DFT results

Q: What does PBE give for V$_3$Fe$_3$B$_2$C in P$\bar{6}$2m, no. 189?
A: The max. atomic moment is 0.93 μB, the saturation magnetization is 0.11 T, the magnitude of the spin polarization at the Fermi level is 15 % and the energy advantage of parallel spin alignment over the best alternative arrangement is -19 meV per magnetic atom.